In5Bi3 [I4/mcm, tetragonal] was studied in PET-OMat-S (machine-learned potential), where its volume of the conventional unit cell (Z = 4) equals 955.4 Å³. Within GGA-PBEsol, TaTi2C [Cmmm, orthorhombic] is found to have a conventional cell volume of 112.3 Å³, a number of formula units Z of 2 and a volume per atom of 14.04 Å³. Within MACE-MPA-0 (machine-learned potential), wolframite-type ScNbO4 [P2/c, monoclinic] is found to have a volume of the unit cell of 144.8 Å³ and a number of formula units Z of 2. Within MACE-MPA-0 (machine-learned potential), TaNbC2 [P-6m2, hexagonal] is found to have a cell volume of 45.03 Å³, a number of atoms in the cell of 4 and a volume per atom of 11.26 Å³. NbSi2 [Cmcm] was studied in MACE-MPA-0 (machine-learned potential), where its conventional cell volume equals 178.5 Å³ and its number of formula units Z equals 4. Within HSE06, Cu2Al [Fm-3m, cubic] is found to have a cell volume of 184.1 Å³, a number of formula units Z of 4 and a volume per atom of 15.34 Å³. Within r²SCAN, ScHfAl6 [P4/mmm, tetragonal] is found to have a unit cell volume (8 atoms) of 135.1 Å³ and a volume per atom of 16.89 Å³. Within optB86b-vdW, SrPbNb2O6 [P4/mmm, tetragonal] is found to have a volume of the conventional unit cell (Z = 1) of 132.7 Å³.